First-principles data

Calculations on LaAuSe2 (space group Pc) with r2SCAN yield a cell volume of 252.9 Å³ and a number of atoms in the cell of 8. Calculations on Zr2Ti2NbN5 (space group Immm) with PBEsol yield a cell volume of 212.1 Å³ and a number of formula units Z of 2. Calculations on hexagonal cadmium monosulfide with LDA yield a cell volume (4 atoms) of 94.97 Å³. Calculations on Mo$_3$WO$_{12}$ (molybdenum tungsten oxide) (space group P1) with PBEsol yield a cell volume of 213.7 Å³ and a number of formula units Z of 1. With r2SCAN, we obtain for Hg$_2$BeTe$_3$ (mercury beryllium telluride) (space group P$\bar{3}$m1) a cell volume (Z = 1) of 151.6 Å³. With r2SCAN, we obtain for Mg$_3$ZnSTe$_3$ (space group R3m) a cell volume (hexagonal axes) of 706.4 Å³, a number of formula units Z of 3 and a volume per atom of 29.43 Å³. Calculations on HfSiC2 (space group P-4m2) with SevenNet-l3i5 (machine-learned potential) (remark: doubtful: it relaxed to a cell whose proportions differ from the given one's by over 8%) yield a cell volume (4 atoms) of 51.84 Å³. With r2SCAN+D4, we obtain for TaTe$_2$ (tantalum(IV) telluride) (space group C2/m) a cell volume (Z = 4) of 322.2 Å³ and a volume per atom of 26.85 Å³. With HSE06, we obtain for SnSi$_3$ (tin silicide) (space group Imm2) a cell volume of 372.8 Å³, a number of formula units Z of 4 and a volume per atom of 23.30 Å³. Calculations on the Cs-Na-Bi compound Cs$_3$Na$_3$Bi$_2$ (space group P3m1) with PBEsol yield a cell volume (8 atoms) of 348.7 Å³. With r2SCAN+rVV10, we obtain for Bi$_2$PoSe$_2$ (space group R$\bar{3}$m) a cell volume (hexagonal axes, 15 atoms) of 474.9 Å³ and a volume per atom of 31.66 Å³. With r2SCAN+rVV10, we obtain for alpha-ThC2 (space group C2/c) a cell volume of 186.1 Å³ and a number of formula units Z of 4. With r2SCAN, we obtain for Cs$_2$InH$_5$ (cesium indium hydride) (space group P4/mmm) a cell volume (8 atoms) of 177.6 Å³. Calculations on La$_2$CrCo$_3$P$_4$ (lanthanum chromium cobalt phosphide) (space group P$\bar{4}$m2) with PBEsol yield a cell volume of 149.0 Å³ and a number of atoms in the cell of 10. With r2SCAN, we obtain for TiSn (space group P6/mmm) a cell volume (Z = 3) of 136.0 Å³ and a volume per atom of 22.66 Å³. Calculations on CuCrAsO$_6$ (space group P4$_2$nm) with r2SCAN+U yield a cell volume of 168.7 Å³ and a number of formula units Z of 2. Calculations on Ge$_3$C (space group P3m1) with GFN1-xTB (tight binding) yield a cell volume of 74.22 Å³ and a number of atoms in the cell of 4. With r2SCAN+rVV10, we obtain for Mg$_8$Mn$_2$Ge$_5$ (magnesium manganese germanide) (space group I4/m) a cell volume of 618.6 Å³ and a number of formula units Z of 2. Calculations on Zr$_4$C$_2$AsSe (space group P$\bar{6}$m2) with PBEsol yield a cell volume of 127.9 Å³ and a number of atoms in the cell of 8. With r2SCAN, we obtain for LiAuAs (lithium gold arsenide) (space group F$\bar{4}$3m) a cell volume of 218.8 Å³ and a number of atoms in the cell of 12. With r2SCAN, we obtain for RbKNaP (space group F-43m) a cell volume of 450.8 Å³ and a number of formula units Z of 4. With PET-OMat-S (machine-learned potential), we obtain for the Pd-Pt compound PdPt$_3$ (space group Pmmm) a cell volume (Z = 1) of 62.01 Å³. Calculations on the Hf-Cu-Al compound HfCuAl$_2$ (space group P4/mmm) with revTPSS yield a cell volume (Z = 1) of 62.52 Å³. Calculations on In$_4$AlN$_5$ (indium aluminum nitride) (space group R3m) with PBEsol yield a cell volume (hexagonal axes) of 433.8 Å³ and a number of formula units Z of 3. With CAM-B3LYP, we obtain for Ca$_3$SiO (space group Imma) a cell volume (Z = 4) of 415.1 Å³. With PBEsol, we obtain for rock salt yttrium monosulphide (space group Fm$\bar{3}$m) a cell volume (Z = 4) of 162.6 Å³. Calculations on CsGeBr$_2$Cl (space group Cm) with rev-vdW-DF2 yield a cell volume of 333.6 Å³ and a number of atoms in the cell of 10. Calculations on Ga$_2$PAs (space group P3m1) with PBEsol yield a cell volume (4 atoms) of 85.29 Å³. Calculations on ZnGaAlSeTe$_3$ (space group P1) with SevenNet-l3i5 (machine-learned potential) yield a cell volume (Z = 1) of 211.8 Å³. Calculations on the Sc-Co-Sn compound ScCoSn (space group Pnma) with r2SCAN yield a cell volume of 222.4 Å³ and a number of atoms in the cell of 12. Calculations on the Ca-Pd-Cu compound CaPdCu$_2$ (space group R3m) with SOGGA yield a cell volume (hexagonal axes) of 217.4 Å³ and a number of atoms in the cell of 12. With PBE, we obtain for TiCoGe (space group P-62m) a cell volume of 124.0 Å³ and a number of formula units Z of 3.